Calculated properties

| compound | space group | theory | top of the phonon spectrum by r2SCAN [cm⁻¹] | lowest phonon among the waves that double the cell (negative if imaginary) by r2SCAN [cm⁻¹] | ratio of the lowest phonon gap's upper edge to its lower (1 if there is no gap) by r2SCAN | root-mean-square displacement of Ge along one axis at 0 K by r2SCAN [Å] | mean frequency of Ge's vibrations by r2SCAN [cm⁻¹] | mean force constant of Ge by r2SCAN [N/m] |
|---|---|---|---|---|---|---|---|---|
| SrIr4Ge2 | No. 136 | r²SCAN, harmonic | 242 | 43 | 1.07 | 0.0365 | 197 | 176 |